- Co3Ti [Fm-3m]: r2SCAN magnetic moment 4.6 μB/formula unit
- Al2PbS4 [I-4]: r2SCAN+rVV10 magnetic moment 0.00 μB/formula unit
- Ce2KS4 [Pnma]: r2SCAN+rVV10 magnetic moment 0.00 μB/formula unit
- KAgReCl6 [P312]: HSE06 (remark: another spin order may be lower) magnetic moment 3.00 μB/formula unit
- WCu2Te4 [I-42m]: r2SCAN+rVV10 magnetic moment 0.00 μB/formula unit
- Bi2Se3 [Fddd]: r2SCAN+rVV10 magnetic moment 0.00 μB/formula unit
- Li17Si12 [I-43m]: r2SCAN magnetic moment 0.00 μB/formula unit
- Heusler Co2FeGe [Fm-3m]: r2SCAN magnetic moment 6.0 μB/formula unit